First-principles data

- Ba2Au7Zn12 (P-6): r²SCAN ρλ along the worst axis 37.0 ×10⁻¹⁶ Ω m²
- hexagonal CuTi3Zr3Se2 (P-62m): GGA-PBEsol c33 213.1 GPa, c44 89.59 GPa, Poisson's ratio (Hill) 0.273, isotropic aggregate VP 5.918 km s⁻¹, vt (polycrystal) 3.308 km s⁻¹, elastic Debye temperature θD 426.3 K
- monoclinic Bi3TlLi2S6 (C2/m): r²SCAN electron band mass 0.25 m_0
- triclinic C13H15FN2O3 (P-1): r²SCAN+rVV10 shifted to the HSE06 gap static index of refraction (electronic only) 1.72, ion-clamped dielectric constant 2.96, index of refraction at 589 nm 1.77, Δn (long-wavelength limit) 0.241, optical anisotropy Δn (589 nm) 0.294, Abbe number (νd) 20
- BaFe2(P2O7)F2 (Pmmn): r²SCAN+U n(O 2p) per atom summed over filled states 5.1, band center ε_2p − E_VBM of occupied O states -4.82 eV, n(F 2p) per atom summed over filled states 5.8, band center ε_2p − E_VBM of occupied F states -4.12 eV
- monoclinic NaHTe (P21/m): r²SCAN incompressibility 16 GPa
- Mg2NbN3 (C2/c), C on N's site, site 8f at 0.16 0.43 0.07: r²SCAN with HSE06 band edges (remark: further charges may be stable) acceptor ionization energy (0/-) 0.58 eV, (0/-) acceptor level below the conduction band 1.72 eV
- rhombohedral Sn2CaLi2Te4 (R-3m): r²SCAN+rVV10 ρ_calc 5.05 g cm⁻³, energy above the convex hull of competing phases 53 meV atom⁻¹, cohesive energy (E_coh) 3.38 eV per atom
- Mg4Pd5Cu (P4/mmm), (101) surface, 12.3 Å film: GGA-PBEsol mean density of states in a window of roughly ±0.2 eV centred on EF 0.316 states/eV per atom
- tetragonal GeSe3 (P43): r²SCAN E_form -0.23 eV per atom
- monoclinic GaYAg2GeO6 (C2), at 3 GPa: GGA-PBEsol average volume per atom 13.6 Å³ per atom
- orthorhombic PdMnAgO4 (Imma): r²SCAN+U highest lattice vibrational frequency 599 1/cm, highest LO phonon frequency at Γ 594 1/cm, phonon band centre 339 1/cm, Debye temperature from the mean phonon frequency 651 K, largest phonon band gap 13 1/cm, ZPE 63.1 meV atom⁻¹